Sr<sub>2</sub>V<sub>0.467</sub>Rh<sub>0.533</sub>O<sub>4</sub> (space group I4/mmm), random-alloy phase | r2SCAN+U | mixing energy -37.7 meV per atom | alloy interaction parameter -1.059 eV per shared site | net spin magnetic moment per atom 0.03 μB/atom | mass density 5.64 g/cm³ | volume expansion relative to Vegard's rule -1.0 %